We ran r2SCAN+rVV10 on KCaHgCl<sub>5</sub> in C2/c and found that its mean Bader basin volume (K) is 22.6 Å³, its mean Bader basin volume (Ca) is 13.1 Å³, its mean Bader basin volume (Hg) is 25.1 Å³ and its mean Bader basin volume (Cl) is 34.8 Å³.

When MgIr<sub>2</sub>Al in Fm-3m is calculated with r²SCAN (remark: metallic, and in good metals electrons carry most of the heat), the bulk over shear modulus is 1.72, the longitudinal sound speed is 5.33 km/s, the transverse sound speed is 3.05 km/s, the mean sound speed is 3.39 km/s, the Debye temperature is 420 K and the minimum lattice thermal conductivity is 1.1 W/(m K).

When YPd2Zn in Pmmn is calculated with r²SCAN, the mean Bader basin volume (Y) is 14.6 Å³, the mean Bader basin volume (Pd) is 20.9 Å³ and the mean Bader basin volume (Zn) is 15.2 Å³.

When WPt<sub>12</sub>Al<sub>3</sub> in P4/mmm is calculated with r²SCAN, the electrons per atom (filled shells, W 5d) is 4.7, the band centre from the Fermi level (filled shells, W 5d) is -4.23 eV, the electrons per atom (filled shells, Pt 5d) is 8.9, the band centre from the Fermi level (filled shells, Pt 5d) is -3.87 eV, the electrons per atom (filled shells, Al 3p) is 2.1 and the band centre from the Fermi level (filled shells, Al 3p) is -5.11 eV.

We ran r²SCAN on the (110) surface of Cu<sub>2</sub>HgSnTeS<sub>3</sub> in Cm (top layer half a layer of Te, then Hg) and found that its work function is 4.90 eV.

When the (01-12) surface of Ta2CoAl3 in R-3m (ending in half a plane of Ta over CoAl and, on the other side, ending in half a plane of Ta over 2 Al) is calculated with r²SCAN, the mean surface energy is 2.61 J/m² and the mean tensile surface stress averaged over directions is 2.1 N/m.

When Hf4NiAl in I422 is calculated with r²SCAN (remark: without LO-TO splitting), the highest zone-center phonon is 337 cm-1.

When diffusion of interstitial copper in bulk 2H-tungsten disulfide (singly positive) is calculated with RPA+ on HSE06's orbitals (remark: The program warned of gap_may_close; this method missed its lab check), the migration barrier (within the (0 0 1) plane) is 0.36 eV.